## La4O4SeS2 (space group Amm2)
r2SCAN meta-GGA results
maximum directional lattice thermal conductivity at 300 K from the Boltzmann transport equation with r2SCAN: 8.04 W/mK

## orthorhombic ZnGeN2 (space group Pna21)
r2SCAN+rVV10 results
maximum directional lattice thermal conductivity at 300 K from the Boltzmann transport equation with r2SCAN: 69.21 W/mK